crystal	space group	system	method	result
CsSrCO3F	P-6m2	-3% biaxial strain in the (11-20) plane, other dimensions held	HSE06	m<sub>e</sub>* 0.52 m₀
Ir5Pd	Cmmm	-	r2SCAN	V/N 14.3 Å^3/atom
SrCa2	I4/mmm	-	r2SCAN	interstitial electron count per f.u. 0.07
GeIKO<sub>6</sub>	P312	neutral missing O atom, 27-atom simulation cell	HSE06	average outward movement of the atoms coordinating the defect site 0.104 angstrom; max. displacement of host atoms 0.432 angstrom
CrMn<sub>2</sub>Si	Fm-3m	-	r2SCAN	unscreened plasma frequency 3.88 eV; v<sub>F</sub>,rms 2.83 ×10⁵ m/s; electrical resistivity times electron MFP 11.3 ×10⁻¹⁶ Ω m²; degree of transport spin polarisation 0.0 %
Br<sub>8</sub>HgK<sub>3</sub>Rb<sub>3</sub>	R-3m	-	r2SCAN	bandgap (r2SCAN, SOC not included) 2.73 eV
AgHg2ScSe3S	Cm	-	r2SCAN	avg. NN distance at the Sc site (4 neighbors) 2.550 angstrom
Ag<sub>2</sub>BeSnTe<sub>4</sub>	I-42m	-	r2SCAN+rVV10	mass density 5.93 g cm⁻³; energy above the convex hull of competing phases 57 meV atom⁻¹; cohesive energy per atom 3.12 eV atom⁻¹; density of states at the Fermi energy 0.06 per eV per atom